Computed values

TaV2C2 in Cmc21 was studied in SevenNet-l3i5 (machine-learned potential), where its volume equals 10.7 Å³ per atom.
Within r2SCAN, Th₂Cr₂C₃ in #12 is found to have a Cr–C nearest-neighbor distance of 1.99 Å and a Th–C nearest-neighbor distance of 2.43 Å.